DFT results

Na3Tl3VCl8 (No. 166) by r²SCAN+U+rVV10 => energy above hull 41 meV/atom, density 4.16 g/cm³, formation energy with spin-orbit coupling -1.554 eV/atom
Na5AmTaP4 (No. 9) by DFT (r2SCAN) => energy above hull 19 meV/atom, cohesive energy 3.40 eV/atom, density 4.11 g/cm³, formation energy with spin-orbit coupling -0.748 eV/atom
BaZnTiSe4 (No. 125) by r²SCAN+rVV10 => energy above hull 47 meV/atom, cohesive energy 4.26 eV/atom, density 4.62 g/cm³
RbTi2(PO4)3 (No. 167) by DFT (r2SCAN) => energy above hull 0.0 meV/atom, cohesive energy 5.81 eV/atom, density 3.26 g/cm³
Fr2NaAcF6 (No. 225) by DFT (r2SCAN) => energy above hull 36 meV/atom, density 6.36 g/cm³, formation energy with spin-orbit coupling -3.488 eV/atom
CuTiF6 (I4/mmm) by r²SCAN+U => energy above hull 13 meV/atom, density 3.22 g/cm³
Fr2Hg3Sn2S8 (No. 2) by r²SCAN+rVV10 => energy above hull 0.0 meV/atom, density 5.78 g/cm³, formation energy with spin-orbit coupling -0.655 eV/atom
Cs2PtBr2Cl4 (No. 139) by r²SCAN+rVV10 => energy above hull 2 meV/atom, cohesive energy 3.24 eV/atom, density 4.65 g/cm³, formation energy with spin-orbit coupling -1.474 eV/atom
Ba3SeS2 (Immm) by r²SCAN+rVV10 => energy above hull 6 meV/atom, cohesive energy 5.01 eV/atom, density 4.55 g/cm³
C12H8N2O4S3 (P21212) by r²SCAN+rVV10 => energy above hull 447 meV/atom, cohesive energy 4.91 eV/atom, density 1.75 g/cm³
C8H8CuF6N4Sb (No. 2) by r²SCAN+rVV10 => energy above hull 233 meV/atom, cohesive energy 4.65 eV/atom, density 2.45 g/cm³, formation energy with spin-orbit coupling -0.654 eV/atom
ordered MgTe0.8S0.2 (No. 119) by r²SCAN+rVV10 => energy above hull 38 meV/atom, cohesive energy 3.34 eV/atom, density 3.57 g/cm³, formation energy with spin-orbit coupling -1.118 eV/atom
Ca11AlBi9 (No. 45) by r²SCAN+rVV10 => energy above hull 0.0 meV/atom, cohesive energy 3.44 eV/atom, density 6.01 g/cm³, formation energy with spin-orbit coupling -0.980 eV/atom
RbK4CuAs2 (No. 194) by r²SCAN+rVV10 => energy above hull 1 meV/atom, cohesive energy 2.30 eV/atom, density 2.85 g/cm³
Cs2LiPbBr5 (No. 36) by r²SCAN+rVV10 => energy above hull 21 meV/atom, cohesive energy 3.17 eV/atom, density 4.44 g/cm³, formation energy with spin-orbit coupling -1.618 eV/atom
La3BiO4Se3 (No. 38) by DFT (r2SCAN) => energy above hull 25 meV/atom, cohesive energy 5.56 eV/atom, density 6.71 g/cm³, formation energy with spin-orbit coupling -2.519 eV/atom
zinc sulfide polytype 54R by DFT (r2SCAN) => energy above hull 0.0 meV/atom, cohesive energy 3.19 eV/atom, density 4.13 g/cm³; vs observed: ZnS (phase not stated): density 4.1 g/cm³; ZnS (β, F-43m): cohesive energy 3.17 eV per atom (298 K)
C14H16N8O4Pt (No. 2) by r²SCAN+rVV10 => energy above hull 305 meV/atom, cohesive energy 4.80 eV/atom, density 2.16 g/cm³, formation energy with spin-orbit coupling -0.123 eV/atom
RbBaAlTe3 (No. 63) by r²SCAN+rVV10 => energy above hull 76 meV/atom, cohesive energy 3.66 eV/atom, density 4.33 g/cm³, formation energy with spin-orbit coupling -1.266 eV/atom
Li3Tb3ZrS8 (No. 166) by DFT (r2SCAN) (remark: 4f levels left out) => energy above hull 3 meV/atom, density 4.35 g/cm³
Na2HfGeSe4 (No. 10) by DFT (r2SCAN) => energy above hull 43 meV/atom, cohesive energy 3.99 eV/atom, density 5.43 g/cm³, formation energy with spin-orbit coupling -1.172 eV/atom
K4HfO4 (P-1) by DFT (r2SCAN) => energy above hull 0.0 meV/atom, cohesive energy 4.62 eV/atom, density 3.63 g/cm³, formation energy with spin-orbit coupling -2.276 eV/atom
Ag3BeF5 (No. 140) by DFT (r2SCAN) => energy above hull 2 meV/atom, cohesive energy 3.82 eV/atom, density 6.32 g/cm³
CsAg2AuTe2 (No. 12) by r²SCAN+rVV10 => energy above hull 34 meV/atom, cohesive energy 3.08 eV/atom, density 7.47 g/cm³, formation energy with spin-orbit coupling -0.417 eV/atom